Calculated properties

rVV10 run on Sn2Ge2STeSe2 (Pm) finished: cell volume = 220.7 Å³, number of formula units Z = 1
mBEEF run on ZnSiO3 (zinc metasilicate) (R3c) finished: volume of the unit cell (hexagonal axes, 30 atoms) = 252.4 Å³